First-principles data

[r2SCAN] triclinic RbZnBP2O8 (P-1): occupation n_3p per P atom = 1.1, VBM-referenced center of mass of the occupied P 3p partial DOS = -5.28 eV, occupation n_2p per O atom = 5.1, VBM-referenced center of mass of the occupied O 2p partial DOS = -2.86 eV
[r2SCAN+rVV10] monoclinic TlH2Br3 (C2/c): electron effective mass along a direction 11° from [10−1] = 0.51 mₑ, conduction-band effective mass along b = 0.76 mₑ, electron effective mass along a direction 15° from [101] = 1.1 mₑ
[r2SCAN] Li3PS4 (Pmn21), at 300 K: cubic-to-harmonic force ratio in percent at classical thermal displacements = 20, 4ph percentage of the scattering rate of heat-carrying modes = 14, coherence contribution to lattice thermal conductivity in percent = 4
[r2SCAN] hexagonal RbSrSb (P63/mmc): elastic-constant Debye temperature T_D = 199.8 K
[PET-MAD-S 1.6 (machine-learned potential)] tetragonal CaCdGe (P4/nmm): C44 = 33.94 GPa, Poisson's ratio (Voigt–Reuss–Hill average) = 0.248, speed of sound (longitudinal, polycrystalline) = 4.239 km s⁻¹, polycrystalline transverse sound velocity = 2.454 km s⁻¹, elastic-constant Debye temperature T_D = 282.9 K
[r2SCAN] orthorhombic Sc3Au9Zn2 (Immm): Im ε_inter at ħω = 3 eV = 11, Im ε_inter at ħω = 5 eV = 7.6
[r2SCAN] monoclinic Ca2ZnGa6 (C2/m): Fermi-level density of states = 0.32 per eV per atom
[r2SCAN+rVV10] monoclinic Sr4Fe3IrSi4 (Pm): Fe–Si nearest-neighbor distance = 2.36 Å, Ir–Si nearest-neighbor distance = 2.37 Å, Sr–Si nearest-neighbor distance = 3.15 Å
[r2SCAN+rVV10] monoclinic Rb2GeOTeSe (C2/m): magnitude of the O quadrupole coupling constant = 6.01 MHz, highest nuclear quadrupole resonance frequency of oxygen = 1.64 MHz, V_zz at the Te nucleus = 65.0 ×10²¹ V/m², Te quadrupolar asymmetry parameter η_Q = 0.00, V_zz at the Se nucleus = 35.8 ×10²¹ V/m², Se quadrupolar asymmetry parameter η_Q = 0.17
[r2SCAN] tetragonal ZrCr2 (1 1 0) surface (I41/amd), Zr termination above 2 Cr: electron work function = 3.66 eV
[r2SCAN+U and PBEsol+U] triclinic bismuth nickelate (P-1): strongest IR peak position = 381 cm^-1, integrated intensity of the strongest infrared absorption band = 317 km/mol, total IR intensity = 3581 km/mol, max. polar LO freq. = 576 cm^-1
[r2SCAN] orthorhombic LaPtAl (Pnma): formation energy = -1.12 eV/atom
[r2SCAN] rhombohedral SrAu4Ga2Al (R-3m): magnitude of the Ga quadrupole coupling constant = 35.3 MHz, highest nuclear quadrupole resonance frequency of gallium = 17.7 MHz, V_zz at the Al nucleus = 0.61 ×10²¹ V/m², Al quadrupolar asymmetry parameter η_Q = 0.00, magnitude of the Al quadrupole coupling constant = 2.18 MHz, highest nuclear quadrupole resonance frequency of aluminum = 0.653 MHz
[r2SCAN+rVV10] RbBiSeS (R3m): energy above hull (E_hull) = 3 meV per atom, atomisation energy per atom = 3.21 eV/atom, density = 5.62 g cm⁻³, DFT+SOC formation energy = -0.840 eV/atom
[r2SCAN+rVV10] orthorhombic ScInS3 (Cmc21): average self-force constant of Sc = 124 N/m, average self-force constant of In = 168 N/m, average self-force constant of S = 125 N/m
[r2SCAN] orthorhombic Zr3Pd (Cmcm): volume-normalized absorption cross section of a small nanosphere in water (400–700 nm) = 13 μm²/μm³, volume-normalized absorption cross section of a small nanosphere in water (700–1350 nm) = 3.6 μm²/μm³